Calculated properties

Formula	Symmetry	Functional	Result
CuBeGa2Si3BN8	Pc	HSE06	unit cell volume (32 atoms) 294.4 Å³
monoclinic Hg3Cd4SeTe6	Cm	PBEsol	unit cell volume (Z = 2) 937.6 Å³
monoclinic Na2CoFe2O5	P21	r2SCAN	unit cell volume (20 atoms) 260.2 Å³
orthorhombic ZrTaSi	Ima2	MACE-MPA-0 (machine-learned potential)	unit cell volume (12 atoms) 212.9 Å³
monoclinic Sn2S2SeTe	Pm	rev-vdW-DF2	unit cell volume 157.4 Å³; number of formula units Z 1
rhombohedral MgZnSSe	R3m	PBE	unit cell volume (hexagonal axes) 280.6 Å³; number of formula units Z 3
cubic sodium uranate(V) (NaUO3)	Pm-3m	PET-OMat-S (machine-learned potential)	unit cell volume 78.87 Å³; number of atoms in the cell 5
B20 PtAl	-	r2SCAN	unit cell volume (8 atoms) 116.0 Å³
Hf2GaC	R-3m	PBEsol	unit cell volume (hexagonal axes, Z = 3) 190.0 Å³
tetragonal IrIn20Sb19	I-4	r2SCAN+rVV10	unit cell volume (80 atoms) 2734 Å³; volume per atom 34.17 Å³
orthorhombic CoNi2CuAl4	Pmmm	SevenNet-l3i5 (machine-learned potential)	unit cell volume 97.85 Å³; number of formula units Z 1; volume per atom 12.23 Å³
monoclinic Ge2SiC2	C2/m	r2SCAN	unit cell volume 273.9 Å³; number of formula units Z 4; volume per atom 13.70 Å³
orthorhombic zinc monoantimonide	-	optB86b-vdW	unit cell volume 393.3 Å³; number of formula units Z 8
Sc2TaN3	P63/mmc	r2SCAN	unit cell volume (Z = 2) 130.7 Å³; volume per atom 10.89 Å³
tetragonal Sc2PdGa2	P4/mbm	r2SCAN	unit cell volume 180.4 Å³; number of formula units Z 2; volume per atom 18.04 Å³
cubic inverse perovskite Ba3SnN	-	PBEsol	unit cell volume (Z = 1) 161.7 Å³
Sn3P4	R-3m	PET-MAD-S 1.6 (machine-learned potential)	unit cell volume (hexagonal axes, Z = 3) 509.0 Å³
trigonal V2PtS4Se2	P3m1	r2SCAN+D3(BJ)	unit cell volume (9 atoms) 170.4 Å³
tetragonal MgW4Ir5	P4/mmm	r2SCAN	unit cell volume 149.0 Å³; number of formula units Z 1
trigonal K3MgNi2F9	P-3m1	r2SCAN+U	unit cell volume 192.3 Å³; number of formula units Z 1
rhombohedral calcium arsenate (Ca3(AsO4)2)	R-3c	r2SCAN	unit cell volume (hexagonal axes) 3093 Å³; number of formula units Z 18
orthorhombic La3Mg2Ag3In	Amm2	r2SCAN	unit cell volume 469.1 Å³; number of atoms in the cell 18
rhombohedral La3MoO6	R-3	r2SCAN+U	unit cell volume (hexagonal axes) 991.2 Å³; number of atoms in the cell 60
C4S6	P21/c	r2SCAN+rVV10	unit cell volume (Z = 2) 379.6 Å³; volume per atom 18.98 Å³
cubic Mn3Pd4Sn	Im-3m	r2SCAN	unit cell volume (Z = 2) 251.8 Å³
trigonal ordered Hg0.5Zn0.5Te	P3m1	PBEsol	unit cell volume (4 atoms) 124.8 Å³
monoclinic Ra2CePaO6	C2/m	r2SCAN	unit cell volume 365.0 Å³; number of formula units Z 2
monoclinic CsRbK2Au2Sb2	Pm	r2SCAN	unit cell volume 299.4 Å³; number of formula units Z 1; volume per atom 37.43 Å³
hexagonal vanadium-gallium (V3Ga)	P63/mmc	r2SCAN+rVV10	unit cell volume 108.0 Å³; number of atoms in the cell 8
tetragonal ordered Sr0.5Ca0.5Tl7	P4mm	r2SCAN	unit cell volume (16 atoms) 472.8 Å³
monoclinic Hf2Zr6C3N5	C2	PET-MAD-S 1.6 (machine-learned potential)	unit cell volume 395.7 Å³; number of formula units Z 2; volume per atom 12.37 Å³
orthorhombic IrAsTe	Pca21	r2SCAN	unit cell volume 239.3 Å³; number of atoms in the cell 12